NaTl-type LiCd [Fd-3m] by PBEsol -> electronic density of states near the Fermi level (within about 0.2 eV) 0.325 states/eV per atom, mean carrier speed at the Fermi energy 10.37 10⁵ m/s, Drude plasma energy ħω_p averaged over directions 7.357 eV, direction-averaged resistivity scaling figure of merit (ρ0λ) 9.959 10⁻¹⁶ Ω m²
CdVO2(PO4) [P1, No. 1] by TASK -> calculated Eg^dir − Eg (TASK) 0.06 eV
NaPb3 [Pm-3m] by PET-OMAD-S (machine-learned potential) -> min. optical phonon freq. at Γ (imag. as negative) 37.26 cm-1
Rb2KMgCl5 [P4/mmm, No. 123] by r²SCAN+rVV10 -> density ρ 2.58 g/cm^3, energy relative to competing phases 22 meV atom⁻¹, cohesive energy per atom 3.50 eV/atom